Simulation summary

r2SCAN run on hexagonal Mg1 Na6 S4 in No. 186, small electron polaron (remark: no self-trapped carrier was found) finished: E_trap = 0.00 eV
r2SCAN run on orthorhombic Al2 Ga3 P3 S3 in No. 25, hole self-trapping finished: E_trap = 0.14 eV, trap level above the valence band edge = 0.73 eV, lattice distortion energy = 0.59 eV, activation energy for hopping = 0.03 eV
r²SCAN+rVV10 run on C6H4CsNO3 in P21/c, self-trapped electron finished: E_trap = 0.53 eV, trap level below the conduction band edge = 1.20 eV, lattice distortion energy = 0.67 eV, activation energy for hopping = 0.21 eV
r2SCAN run on stannite-type Cu₂ZnSnS₄, hole self-trapping (remark: no self-trapped carrier was found) finished: E_trap = 0.00 eV
r2SCAN run on monoclinic Al1 La2 O6 Sc1 in No. 14, small electron polaron finished: E_trap = 0.56 eV, trap level below the conduction band edge = 1.40 eV, lattice distortion energy = 0.84 eV, activation energy for hopping = 0.26 eV
r2SCAN run on monoclinic Ca9 Cd1 O10 in No. 12, hole self-trapping finished: E_trap = 0.51 eV, trap level above the valence band edge = 1.24 eV, lattice distortion energy = 0.73 eV
r2SCAN run on rhombohedral Mo1 O12 Y6 in No. 148, small electron polaron finished: E_trap = 0.79 eV, trap level below the conduction band edge = 1.68 eV, lattice distortion energy = 0.89 eV
r²SCAN+rVV10 run on triclinic C₁₂H₁₀Cl₂CsN₂O₄ in No. 2, small electron polaron (remark: no self-trapped carrier was found) finished: E_trap = 0.00 eV